{"formula": "tetragonal dinickel phosphide", "sg": "No. 140", "xc": "DFT (LDA)", "unit cell volume [Å³]": 130.6, "number of atoms in the cell": 12}
{"formula": "CdAl4As2P2S", "sg": "Pm", "xc": "MACE-MPA-0 (machine-learned potential)", "unit cell volume (20 atoms) [Å³]": 453.2}
{"formula": "Tl2LaPrS4", "sg": "P2/m", "xc": "r²SCAN+rVV10", "unit cell volume (Z = 1) [Å³]": 227.8}
{"formula": "trigonal Ta₄W₅", "sg": "No. 164", "xc": "MACE-MPA-0 (machine-learned potential)", "conventional cell volume (9 atoms) [Å³]": 152.4, "volume per atom [Å³]": 16.93}
{"formula": "monoclinic PdHgCu₃", "sg": "No. 15", "xc": "DFT-PBEsol", "unit cell volume (20 atoms) [Å³]": 273.3}
{"formula": "PbSn2Se3", "sg": "Immm", "xc": "SevenNet-0 (machine-learned potential)", "cell volume [Å³]": 343.1, "number of formula units Z": 2}
{"formula": "orthorhombic Ni₂CoIn₃", "sg": "No. 65", "xc": "optB88-vdW", "cell volume (Z = 2) [Å³]": 209.7, "volume per atom [Å³]": 17.48}
{"formula": "trigonal Be₂GaC", "sg": "No. 164", "xc": "DFT-r2SCAN", "conventional cell volume [Å³]": 40.36, "number of atoms in the cell": 4, "volume per atom [Å³]": 10.09}
{"formula": "tetragonal RhCu₃", "sg": "No. 139", "xc": "DFT-r2SCAN", "volume of the unit cell (8 atoms) [Å³]": 97.20}
{"formula": "rhombohedral Zr₃Cd₂B₄", "sg": "No. 166", "xc": "DFT-r2SCAN", "unit cell volume (hexagonal axes, Z = 3) [Å³]": 384.2}
{"formula": "orthorhombic Ga₄PSb₃", "sg": "No. 38", "xc": "DFT-PBEsol", "volume of the conventional unit cell (16 atoms) [Å³]": 420.9}
{"formula": "triclinic Re₃N₃F₁₄", "sg": "No. 1", "xc": "DFT-r2SCAN", "conventional cell volume [Å³]": 288.6, "number of formula units Z": 1}